r2SCAN run on Mn2FeGe (F-43m) finished: conventional cell volume = 206.1 Å³, number of atoms in the cell = 16
PBEsol run on RuAl2 (I4/mmm) finished: unit-cell volume (6 atoms) = 82.08 Å³, volume per atom = 13.68 Å³
r2SCAN+D4 run on SbAsOSeS (P2_1/c) finished: cell volume V (20 atoms) = 445.6 Å³, volume per atom = 22.28 Å³
LDA run on ScIr2Co (P4/mmm) finished: cell volume (4 atoms) = 54.31 Å³
r2SCAN run on Tc2AlSi (Fm-3m) finished: cell volume = 211.5 Å³, number of formula units Z = 4
PBEsol run on Cr4Zn2CP (P-3m1) finished: cell volume V = 91.77 Å³, number of atoms in the cell = 8
r2SCAN+U run on Gd5Mo2O12 (P1) finished: unit-cell volume = 261.6 Å³, number of formula units Z = 1
r2SCAN run on BiFeO3 (P2/c) finished: unit cell volume = 162.4 Å³, number of atoms in the cell = 10
vdW-DF run on tetragonal ZrO2 finished: volume of the conventional unit cell (Z = 2) = 71.87 Å³
r2SCAN run on Hf3SnO8 (P-43m) finished: volume of the conventional unit cell = 132.6 Å³, number of formula units Z = 1, volume per atom = 11.05 Å³
HSE06 run on Pt2NiAgGa4 (Pm) finished: cell volume (Z = 1) = 124.0 Å³
PBE run on La2NiIr3 (R-3m) finished: cell volume (hexagonal axes, 18 atoms) = 335.0 Å³
SevenNet-l3i5 (machine-learned potential) run on FeGaAl (P4_2/mmc) (remark: not the ground state) finished: volume of the conventional unit cell = 92.56 Å³, number of formula units Z = 2, volume per atom = 15.43 Å³
PET-MAD-S 1.6 (machine-learned potential) run on Mo2GaC (R-3m) finished: unit cell volume (hexagonal axes, Z = 3) = 159.9 Å³
r2SCAN run on Ba3SrCu2Se4 (P1) finished: unit cell volume = 2433 Å³, number of atoms in the cell = 80
r2SCAN+SOC run on CoSi (Pnma) finished: volume of the unit cell = 90.81 Å³, number of formula units Z = 4